{"formula": "Fr3Cl2F", "sg": "P-3m1", "xc": "r2SCAN+rVV10 shifted to the HSE06 gap", "refractive index at 589 nm (E ⊥ c)": 1.65, "RI at 589 nm (along c)": 1.66}
{"formula": "Ba2GeBi5", "sg": "I4mm", "xc": "r2SCAN+rVV10", "DOS(E_F) (with SOC) [per eV per atom]": 0.46}
{"formula": "Na2PtH6", "sg": "Fm-3m", "case": "Cd_Na, in equilibrium with the phases into which the crystal would decompose", "xc": "r2SCAN with HSE06 band edges", "remark": "further charges may be stable", "defect formation energy at the valence band maximum (q = +1) [eV]": -1.07, "defect formation energy at the valence band maximum (q = 0) [eV]": 2.57, "defect formation energy at the valence band maximum (q = -1) [eV]": 7.97}
{"formula": "LuIrSn", "sg": "P-62m", "xc": "DFT-r2SCAN", "DOS(E_F) (with SOC) [per eV per atom]": 0.54}
{"formula": "La2W2O9", "sg": "P-1", "case": "Sn substituting for W (6-fold site), 1 in 4", "xc": "DFT-HSE06", "theoretical largest energy gap near the Fermi level [eV]": 2.313, "theoretical HOMO-LUMO gap [eV]": 2.313, "total spin moment m_s of the cell [Bohr magnetons]": 2, "largest local magnetic moment (spin contribution) [Bohr magnetons]": 0.710}
{"formula": "Pnma Ca2Sn(101) on R-3m KErTe2(10-14)", "xc": "r2SCAN+rVV10 with HSE06 band edges", "remark": "4f levels left out", "valence band offset E_v(Ca2Sn) − E_v(KErTe2) [eV]": 1.11, "conduction band offset E_c(Ca2Sn) − E_c(KErTe2) [eV]": -0.160}
{"formula": "SrIn2S4", "sg": "Cmcm", "xc": "r2SCAN shifted to the HSE06 gap", "theoretical offset of the absorption onset above the band gap [eV]": 0.25, "direct-transition absorption onset at α = 10 × 10⁴ cm⁻¹ [eV]": 2.79, "direct absorption coefficient at 589 nm [per μm]": 2.2, "ideal solar cell efficiency for a 0.5 μm thick absorber with direct absorption only [%]": 20.3}
{"formula": "NiPdGa", "sg": "Pnma", "xc": "DFT-r2SCAN", "unscreened Drude plasma energy [eV]": 4.06, "smallest principal value of unscreened ħω_p [eV]": 2.90, "ħω of the lowest plasmon [eV]": 14.16, "−ε′/ε″ (633 nm)": 0.31, "α_s (opaque sample) [%]": 39, "T_lum (film thickness 10 nm) [%]": 28}
{"formula": "Au deposited on ZnSe (110)", "xc": "r2SCAN with HSE06 band edges", "remark": "this method failed a lab check: a barrier's change between two contacts on one III–V crystal; this method failed a lab check: a barrier's change between two nitrides or other such compounds on Si or Ge", "φ_Bn [eV]": 1.13, "φ_Bp [eV]": 1.17, "experimental value": "Au on ZnSe: Schottky barrier for electrons 1.36 eV (298 K, vacuum-cleaved surface, photoresponse), Schottky barrier for holes 1.34 eV (interface Fermi level relative to valence band maximum)"}
{"formula": "HgHI", "sg": "C2", "xc": "r2SCAN+rVV10", "principal EFG component V_zz at the H site [×10²¹ V/m²]": 3.22, "EFG asymmetry parameter η at the H site": 0.00, "H quadrupolar coupling constant C_Q (absolute value) [MHz]": 0.222, "highest H NQR frequency [MHz]": 0.167, "principal EFG component V_zz at the I site [×10²¹ V/m²]": 19.8, "EFG asymmetry parameter η at the I site": 0.68}
{"formula": "BiCuTe2", "sg": "Pnma", "xc": "r2SCAN+rVV10", "shear modulus [GPa]": 19.0, "Young's modulus of elasticity [GPa]": 49.5, "Poisson's ratio (μ)": 0.30, "mass density [g/cm3]": 7.38, "bulk modulus B [GPa]": 41.3, "elastic anisotropy (universal index)": 0.36}
{"formula": "Ca2Cu2SbAs", "sg": "Imma", "xc": "DFT-PBEsol", "formation enthalpy [eV/atom]": -0.70}
{"formula": "monolayer HfSe2 on graphite", "xc": "r2SCAN+rVV10", "energy per unit area to separate the interface into unrelaxed slabs [J/m2]": 0.289, "interfacial spacing [Å]": 3.55, "contact work function [eV]": 4.31, "vacuum level shift on adding the 2D layer [eV]": 0.675}
{"formula": "PbGe3", "sg": "P-4m2", "xc": "r2SCAN+rVV10, from the optical spectrum", "plasma frequency of the conduction electrons [eV]": 1.76}
{"formula": "Bi10Ge4O23", "sg": "P1", "xc": "DFT-HSE06", "theoretical band gap [eV]": 3.30}
{"formula": "K3AlO3", "sg": "C2/m", "case": "holes", "xc": "r2SCAN + SOC", "remark": "The holes are so heavy that they may hop rather than move in bands, which the calculation assumes", "300 K Seebeck coefficient when doped to 1e+18 carriers per cubic centimeter [μV/K]": 786, "300 K Seebeck coefficient when doped to 1e+19 carriers per cubic centimeter [μV/K]": 588, "300 K Seebeck coefficient when doped to 1e+20 carriers per cubic centimeter [μV/K]": 390, "300 K Seebeck coefficient when doped to 1e+21 carriers per cubic centimeter [μV/K]": 195}
{"formula": "GaSnF5", "sg": "C2/c", "case": "electrons", "xc": "r2SCAN + SOC", "600 K Seebeck coefficient when doped to 1e+18 carriers per cubic centimeter [μV/K]": -634, "600 K Seebeck coefficient when doped to 1e+19 carriers per cubic centimeter [μV/K]": -437, "600 K Seebeck coefficient when doped to 1e+20 carriers per cubic centimeter [μV/K]": -249, "600 K Seebeck coefficient when doped to 1e+21 carriers per cubic centimeter [μV/K]": -105}
{"formula": "Ag2AlGeS4", "sg": "I-4", "xc": "r2SCAN shifted to the HSE06 gap", "refractive index at 589 nm (E ⊥ c)": 3.40, "RI at 589 nm (along c)": 3.49}
{"formula": "LaPdCuSb2", "sg": "P4/nmm", "xc": "DFT-r2SCAN", "plasma frequency [eV]": 4.05, "root-mean-square Fermi velocity [×10⁵ m/s]": 5.44, "λ × ρ_0 [×10⁻¹⁶ Ω m²]": 18.8, "lowest plasma frequency ω_p [eV]": 2.95, "largest principal value of ω_p [eV]": 4.51, "product of bulk resistivity and mean free path (ρ_0λ) along the optimal axis [×10⁻¹⁶ Ω m²]": 15.9}
{"formula": "Ir4PtGa5", "sg": "P4/mmm", "xc": "DFT-r2SCAN", "density of electronic states at ε_F [per eV per atom]": 0.22}
{"formula": "interface between W3Ti and a-SiO2", "xc": "DFT-r2SCAN", "remark": "a learned potential made the glass", "effective metal work function [eV]": 3.909, "work function Φ of the detached electrode [eV]": 3.928}
{"formula": "V2Mn4Al3", "sg": "P-3m1", "xc": "DFT-r2SCAN", "magnetic moment [μB per atom]": 0.00}
{"formula": "Ti3WSi8", "sg": "C222", "case": "In_Si (next to 9 Si, 4 Ti and 1 W), 1 in 16", "xc": "DFT (LDA)", "mean density of states in a window of roughly ±0.4 eV centred on E_F [states/eV per atom]": 0.338}
{"formula": "LiCa2Si3", "sg": "Pnnm", "xc": "DFT-r2SCAN", "second-order elastic constant C44 [GPa]": 32.3, "second-order elastic constant C55 [GPa]": 46.4, "second-order elastic constant C66 [GPa]": 34.2}